Computed values

## V5In (Cmmm)
r2SCAN with spin–orbit coupling results
magnetocrystalline anisotropy energy per unit volume: 0.14 MJ/m³
magnetocrystalline anisotropy (MCA): 0.027 meV per magnetic atom

## CrPt12Sn3 (P4/mmm)
r2SCAN with spin–orbit coupling results
magnetocrystalline anisotropy energy per unit volume: 1.89 MJ/m³
magnetocrystalline anisotropy (MCA): 3.0 meV per magnetic atom
net spin magnetization: 0.15 T